Calculations on the neutral point defect Vac_H in orthorhombic C3H9F6N3O2V2 in P222_1 (lattice site 4e, (x, y, z) = (0.31, 0.12, 0.34), at the H-rich chemical potential) with r2SCAN+U+rVV10 yield a formation energy of 2.50 eV.
With r2SCAN, we obtain for the neutral point defect V_P in monoclinic silver zinc phosphate in P2_1/c (P-rich regime) a formation energy of 12.43 eV.